Computed values

compound  symmetry  case  functional  remark  result
Ag2RuO2F4  C2/m  (110) surface, ending in F over Ag, from the bulk band edges  HSE  -  valence band maximum below the vacuum level 7.5 eV
CaS3Sn2  P21/m, monoclinic  -  r²SCAN  -  Sn–S nearest-neighbor distance 2.56 Å; Ca–S nearest-neighbor distance 2.82 Å
I3O9Sm  P21/c, monoclinic  S_O, 4e site (0.36, 0.66, 0.05)  r2SCAN with HSE06 band edges  further charges may be stable; 4f levels left out  transition level (4+/3+) above Ev 0.88 eV; transition level (4+/3+) below Ec 4.12 eV; triple donor level (3+/2+) above Ev 1.52 eV; triple donor level (3+/2+) below Ec 3.47 eV; double donor level (2+/+) above Ev 1.78 eV; double donor level (2+/+) below Ec 3.21 eV
C6H12FeN8O8  P-1  -  r2SCAN+rVV10  -  main component Vzz of the EFG tensor at Fe 4.96 ×10²¹ V/m²; asymmetry parameter η of the Fe EFG tensor 0.29
K5AsS4Cl2  Amm2  -  r2SCAN+rVV10  -  E_form -1.4 eV atom⁻¹
Nb3Te4V2  C2/m, monoclinic  j: 0.48, double counting: fixed, bands: pbesol, kelvin: 600  PBEsol+DMFT at 600 K with J = 0.48 eV and a fixed double counting  -  magnetic-ion character at the poorer band edge in DMFT, set to 0 if gapless or if a wide band determines the gap 0.00 %
BaO9Si4  P321, trigonal  -  r²SCAN  signs depend on the cell's orientation  second-order NLO tensor element d11 -0.44 pm/V
half-Heusler TiNiPb  F-43m  -  r²SCAN  -  me* (DOS) 2.2 m_e; conduction-band effective DOS at 300 K 8.2e+19 per cm³; gap to the next-higher conduction band 0.71 eV; hole effective mass mh* 1.1 m_e; hole density-of-states effective mass 3.3 m_e; valence-band effective DOS at 300 K 1.5e+20 per cm³
C3MoNbV  Imm2, orthorhombic  -  HSE  -  N(E) within ~0.2 eV of EF 0.423 states/eV per atom
CsZnPO4  P21/c  -  r2SCAN with spin–orbit coupling  -  r2SCAN band gap with spin-orbit coupling 4.77 eV
BCrF6In  P1, triclinic  -  r2SCAN+U  without LO-TO splitting  highest-frequency Γ mode without LO–TO splitting 1134 cm^-1
a-Ca0.9Ti0.1O1.1/4H-SiC stack  -  -  r2SCAN with hybrid band edges  a learned potential made the glass  hole barrier height 2.578 eV
Al2N3Y  Cmc21, orthorhombic  n-type conduction  HSE06 with spin–orbit coupling  -  Seebeck coefficient at 900 K and a carrier concentration of 1e+18 cm⁻³ -584 uV/K; Seebeck coefficient at 900 K and a carrier concentration of 1e+19 cm⁻³ -387 uV/K; Seebeck coefficient at 900 K and a carrier concentration of 1e+20 cm⁻³ -199 uV/K; Seebeck coefficient at 900 K and a carrier concentration of 1e+21 cm⁻³ -69 uV/K
Br8CsFe2Na  P-1, triclinic  -  HSE  -  calculated direct band gap 3.04 eV
Al4As3P  Amm2, orthorhombic  -  WC  -  electron effective mass m* 0.30 m_e
Cu4P10Si  R3m, rhombohedral  -  r²SCAN  -  bulk modulus B0 86 GPa